* TiCrCuS4 (space group No. 46): r2SCAN meta-GGA shortest Cu–S distance 2.25 Å, shortest Cr–S distance 2.41 Å, shortest Ti–S distance 2.42 Å
* TaAuCs2S4 (space group No. 70): r²SCAN+rVV10 shortest Ta–S distance 2.30 Å, shortest Au–S distance 2.51 Å, shortest Cs–S distance 3.51 Å
* Mn3Ge2 (space group No. 166): r2SCAN meta-GGA shortest Mn–Ge distance 2.53 Å
* Cu2ThSrSi2 (space group No. 164): r2SCAN meta-GGA shortest Cu–Si distance 2.43 Å, shortest Th–Si distance 3.09 Å, shortest Sr–Cu distance 3.32 Å
* C28H32O4S2 (space group No. 2): r²SCAN+rVV10 shortest C–H distance 1.08 Å, shortest C–O distance 1.21 Å, shortest C–C bond length 1.36 Å, shortest C–S distance 1.70 Å
* MnBiSr2S5 (space group No. 36): r2SCAN meta-GGA shortest Mn–S distance 2.21 Å, shortest Bi–S distance 2.58 Å, shortest Sr–S distance 3.02 Å
* URaKO4 (space group No. 107): r²SCAN+U shortest U–O distance 2.03 Å, shortest Ra–O distance 2.66 Å, shortest K–O distance 2.76 Å
* FeBrF3 (space group P21): r²SCAN+U+rVV10 shortest Fe–F distance 1.77 Å, shortest Br–Br bond length 2.56 Å
* Pb7Cl2F12 (space group No. 174): r2SCAN meta-GGA shortest Pb–F distance 2.41 Å, shortest Pb–Cl distance 3.16 Å
* Ti6CO2 (space group No. 162): r2SCAN meta-GGA shortest Ti–C distance 2.09 Å, shortest Ti–O distance 2.11 Å
* Pd8TaTi2 (space group No. 12): r2SCAN meta-GGA shortest Ti–Pd distance 2.60 Å, shortest Ta–Pd distance 2.72 Å
* Ba3Al2H6P6O18 (space group No. 148): r2SCAN meta-GGA shortest H–P distance 1.40 Å, shortest P–O distance 1.51 Å, shortest Al–O distance 1.87 Å, shortest Ba–O distance 2.72 Å